Cu2CdGeSe4 (copper cadmium germanium selenide) in No. 7
functional: r2SCAN+SOC
remark: The undoped crystal's own electrons and holes change the coefficient by 10 μV/K or more up to 10¹⁸ per cm³ at 300 K, up to 10¹⁹ at 600 K and up to 10²⁰ at 900 K, and the second set's often at heavier doping and lower temperature too. Those values, of which some even have their sign reversed, hang on the gap, and on giving electrons and holes the same relaxation time. r2SCAN usually makes a gap too narrow. HSE06 gives these bands a gap of 0.85 eV
relaxation-time-normalized conductivity at 300 K (undoped, third-highest principal value): 0.037 ×10¹⁸ per Ω m s
relaxation-time-normalized conductivity at 600 K (undoped, third-highest principal value): 0.47 ×10¹⁸ per Ω m s
relaxation-time-normalized conductivity at 900 K (undoped, third-highest principal value): 1.3 ×10¹⁸ per Ω m s